| Compound | Symmetry | System | Theory | Remark | Result |
|---|---|---|---|---|---|
| alpha-Al2O3 | R-3c | C_Al-Y_Al complex | r2SCAN | C_Al–Y_Al(-4) has rearranged away from the named sites; the host may rearrange around C_Al–Y_Al(-4); C_Al–Y_Al(-5) can rearrange into a lower defect; C_Al–Y_Al(-5) has rearranged away from the named sites; the host may rearrange around C_Al–Y_Al(-5); C_Al–Y_Al(-5) may not be converged | E(5-/4-) - E_VBM 6.06 eV |
| AgIn2AsS2 | I-4m2 | v_Ag | HSE06 | - | acceptor ionization energy (-/0) 0.06 eV; E_CBM - E(-/0) 0.74 eV |